Calculated properties

Zr3Ir2PdIn2Al (Amm2); DFT (r2SCAN); 4d-projected electron count per Zr site in the occupied bands: 3.0; band center ε_4d − E_F of occupied Zr states: -2.53 eV; 5d-projected electron count per Ir site in the occupied bands: 8.0; band center ε_5d − E_F of occupied Ir states: -3.03 eV; 4d-projected electron count per Pd site in the occupied bands: 9.3; band center ε_4d − E_F of occupied Pd states: -3.80 eV
HfZr2Au (#99); DFT (r2SCAN); 5d-projected electron count per Hf site in the occupied bands: 3.0; band center ε_5d − E_F of occupied Hf states: -1.96 eV; 4d-projected electron count per Zr site in the occupied bands: 3.1; band center ε_4d − E_F of occupied Zr states: -1.42 eV; 5d-projected electron count per Au site in the occupied bands: 9.5; band center ε_5d − E_F of occupied Au states: -5.41 eV
Y2SnSe (#166); r2SCAN+rVV10; 4d-projected electron count per Y site in the occupied bands: 2.0; band center ε_4d − E_F of occupied Y states: -2.63 eV; 5s-projected electron count per Sn site in the occupied bands: 1.3; band center ε_5s − E_F of occupied Sn states: -7.17 eV; 5p-projected electron count per Sn site in the occupied bands: 3.2; band center ε_5p − E_F of occupied Sn states: -1.55 eV
LiFePO4 (Pnma); r2SCAN+U; 3d-projected electron count per Fe site in the occupied bands: 6.2; iron 3d band centre (filled states only, valence band top at zero): -3.20 eV; 3p-projected electron count per P site in the occupied bands: 1.1; phosphorus 3p band centre (filled states only, valence band top at zero): -6.90 eV; 2p-projected electron count per O site in the occupied bands: 5.1; oxygen 2p band centre (filled states only, valence band top at zero): -4.66 eV
dicalcium nitride (#166); r2SCAN+rVV10; 2p-projected electron count per N site in the occupied bands: 4.9; band center ε_2p − E_F of occupied N states: -2.08 eV
SrPd4Te2 (#136); DFT (r2SCAN); 4d-projected electron count per Pd site in the occupied bands: 9.4; band center ε_4d − E_F of occupied Pd states: -2.63 eV; 5s-projected electron count per Te site in the occupied bands: 1.7; band center ε_5s − E_F of occupied Te states: -12.38 eV; 5p-projected electron count per Te site in the occupied bands: 4.5; band center ε_5p − E_F of occupied Te states: -4.13 eV
Sr2CuAu2 (Immm); DFT (r2SCAN); 3d-projected electron count per Cu site in the occupied bands: 9.9; band center ε_3d − E_F of occupied Cu states: -2.46 eV; 5d-projected electron count per Au site in the occupied bands: 9.8; band center ε_5d − E_F of occupied Au states: -4.76 eV
V3Fe2Al2 (#166); DFT (r2SCAN); 3d-projected electron count per V site in the occupied bands: 4.0; band center ε_3d − E_F of occupied V states: -2.01 eV; 3d-projected electron count per Fe site in the occupied bands: 6.9; band center ε_3d − E_F of occupied Fe states: -2.45 eV; 3p-projected electron count per Al site in the occupied bands: 2.6; band center ε_3p − E_F of occupied Al states: -3.54 eV
Sr3EuN2Cl2 (#8); DFT (r2SCAN); 3p-projected electron count per Cl site in the occupied bands: 5.7; chlorine 3p band centre (filled states only, valence band top at zero): -6.79 eV
MnCu6Au2 (#12); DFT (r2SCAN); 3d-projected electron count per Mn site in the occupied bands: 5.5; band center ε_3d − E_F of occupied Mn states: -3.37 eV; 3d-projected electron count per Cu site in the occupied bands: 9.8; band center ε_3d − E_F of occupied Cu states: -2.86 eV; 5d-projected electron count per Au site in the occupied bands: 9.7; band center ε_5d − E_F of occupied Au states: -5.28 eV
Cu2TiSe3 (#11); r2SCAN+rVV10; 3d-projected electron count per Cu site in the occupied bands: 9.7; copper 3d band centre (filled states only, valence band top at zero): -3.08 eV; 3d-projected electron count per Ti site in the occupied bands: 2.8; titanium 3d band centre (filled states only, valence band top at zero): -2.89 eV; 4p-projected electron count per Se site in the occupied bands: 4.6; selenium 4p band centre (filled states only, valence band top at zero): -3.56 eV
TlHgZrF7 (#63); DFT (r2SCAN); 4d-projected electron count per Zr site in the occupied bands: 1.5; zirconium 4d band centre (filled states only, valence band top at zero): -3.32 eV; 2p-projected electron count per F site in the occupied bands: 5.6; fluorine 2p band centre (filled states only, valence band top at zero): -2.27 eV
YScCr2Si2C (#8); DFT (r2SCAN); 4d-projected electron count per Y site in the occupied bands: 2.2; 3d-projected electron count per Sc site in the occupied bands: 1.8; band center ε_3d − E_F of occupied Sc states: -2.28 eV; 3d-projected electron count per Cr site in the occupied bands: 5.1; band center ε_3d − E_F of occupied Cr states: -2.38 eV; 3p-projected electron count per Si site in the occupied bands: 3.1
Y2Ni4RuGa3 (#115); DFT (r2SCAN); 4d-projected electron count per Y site in the occupied bands: 2.1; band center ε_4d − E_F of occupied Y states: -2.64 eV; 3d-projected electron count per Ni site in the occupied bands: 8.8; band center ε_3d − E_F of occupied Ni states: -2.14 eV; 4d-projected electron count per Ru site in the occupied bands: 7.5; band center ε_4d − E_F of occupied Ru states: -2.62 eV
La4PCl5 (#12); r2SCAN+rVV10; 3p-projected electron count per Cl site in the occupied bands: 5.3; band center ε_3p − E_F of occupied Cl states: -6.12 eV
Y3CBiN (#164); DFT (r2SCAN); 4d-projected electron count per Y site in the occupied bands: 1.8; band center ε_4d − E_F of occupied Y states: -2.38 eV; 2p-projected electron count per C site in the occupied bands: 3.3; band center ε_2p − E_F of occupied C states: -0.91 eV; 6s-projected electron count per Bi site in the occupied bands: 1.7; band center ε_6s − E_F of occupied Bi states: -11.15 eV
Ti5MnIr6 (#71); DFT (r2SCAN); 3d-projected electron count per Ti site in the occupied bands: 2.8; band center ε_3d − E_F of occupied Ti states: -3.09 eV; 3d-projected electron count per Mn site in the occupied bands: 5.5; band center ε_3d − E_F of occupied Mn states: -3.14 eV; 5d-projected electron count per Ir site in the occupied bands: 8.0; band center ε_5d − E_F of occupied Ir states: -3.67 eV
Mo2Co6P3 (#59); DFT (r2SCAN); 4d-projected electron count per Mo site in the occupied bands: 5.5; band center ε_4d − E_F of occupied Mo states: -3.18 eV; 3d-projected electron count per Co site in the occupied bands: 7.8; band center ε_3d − E_F of occupied Co states: -2.47 eV; 3p-projected electron count per P site in the occupied bands: 3.7; band center ε_3p − E_F of occupied P states: -5.93 eV
Ca2CuAu3 (#69); DFT (r2SCAN); 3d-projected electron count per Cu site in the occupied bands: 9.9; band center ε_3d − E_F of occupied Cu states: -2.58 eV; 5d-projected electron count per Au site in the occupied bands: 9.8; band center ε_5d − E_F of occupied Au states: -4.68 eV
Zr4Co3Ga16 (#123); DFT (r2SCAN); 4p-projected electron count per Ga site in the occupied bands: 2.1; band center ε_4p − E_F of occupied Ga states: -4.35 eV
Y3Pd2Ag3 (#189); DFT (r2SCAN); 4d-projected electron count per Y site in the occupied bands: 2.0; band center ε_4d − E_F of occupied Y states: -2.43 eV; 4d-projected electron count per Pd site in the occupied bands: 9.3; band center ε_4d − E_F of occupied Pd states: -3.56 eV; 4d-projected electron count per Ag site in the occupied bands: 9.8; band center ε_4d − E_F of occupied Ag states: -5.10 eV
Cs2K3TlCl6 (#12); r2SCAN+rVV10; 5p-projected electron count per Cs site in the occupied bands: 6.0; cesium 5p band centre (filled states only, valence band top at zero): -6.47 eV; 3p-projected electron count per K site in the occupied bands: 6.0; potassium 3p band centre (filled states only, valence band top at zero): -11.49 eV; 6s-projected electron count per Tl site in the occupied bands: 1.9; thallium 6s band centre (filled states only, valence band top at zero): -2.98 eV
La8ZnIn3 (#36); DFT (r2SCAN); 5d-projected electron count per La site in the occupied bands: 2.3; band center ε_5d − E_F of occupied La states: -1.32 eV; 4f-projected electron count per La site in the occupied bands: 0.1; band center ε_4f − E_F of occupied La states: -0.86 eV; 3d-projected electron count per Zn site in the occupied bands: 9.9; band center ε_3d − E_F of occupied Zn states: -7.20 eV
Zr4Zn3Al (P4/mmm); DFT (r2SCAN); 4d-projected electron count per Zr site in the occupied bands: 3.4; band center ε_4d − E_F of occupied Zr states: -1.71 eV; 3d-projected electron count per Zn site in the occupied bands: 9.9; band center ε_3d − E_F of occupied Zn states: -7.25 eV; 3p-projected electron count per Al site in the occupied bands: 2.3; band center ε_3p − E_F of occupied Al states: -2.72 eV